First-principles data

HSE06 run on Hf2ON2 in No. 1 finished: calculated bandgap = 3.0 eV
HSE06 run on SrTiF5 (strontium titanium fluoride) in No. 15, at 6 GPa finished: lowest zone-centre optic mode frequency (negative when imaginary) = 58.53 cm-1
r2SCAN+rVV10 run on K4CdBr6 (potassium cadmium bromide) in No. 167 finished: avg. on-site spring constant k of K = 27 N/m, avg. on-site spring constant k of Cd = 75 N/m, avg. on-site spring constant k of Br = 42 N/m
PET-OMAD-S (machine-learned potential) run on IrNiSi4 (iridium nickel silicide) in No. 166 finished: lowest zone-centre optic mode frequency (negative when imaginary) = 92.80 cm-1